Computed values

RbAgSe (P63/mmc, hexagonal), element: Ag by PBEsol, harmonic => ratio of the lowest phonon gap's upper edge to its lower (1 if there is no gap) by PBEsol 1.36, zero-point energy by PBEsol 17.2 meV per atom, vibrational entropy at 298 K by PBEsol 144.6 J/(mol K), mean frequency of Ag's vibrations by PBEsol 87 cm⁻¹, mean force constant of Ag by PBEsol 59 N/m, root-mean-square displacement of Ag along one axis at 0 K by PBEsol 0.0476 Å
LiLuO2 (Pmmn, orthorhombic) by PBEsol, harmonic => ratio of the lowest phonon gap's upper edge to its lower (1 if there is no gap) by PBEsol 1, zero-point energy by PBEsol 57.7 meV per atom, vibrational entropy at 298 K by PBEsol 84.8 J/(mol K)
LaCo2NiB2 (Cmmm) by PBEsol, harmonic => ratio of the lowest phonon gap's upper edge to its lower (1 if there is no gap) by PBEsol 1.2, zero-point energy by PBEsol 51.7 meV per atom, vibrational entropy at 298 K by PBEsol 144.6 J/(mol K)
LiSnF3 (P63mc, hexagonal) by PBEsol, harmonic => ratio of the lowest phonon gap's upper edge to its lower (1 if there is no gap) by PBEsol 1, zero-point energy by PBEsol 43.0 meV per atom, vibrational entropy at 298 K by PBEsol 143.0 J/(mol K)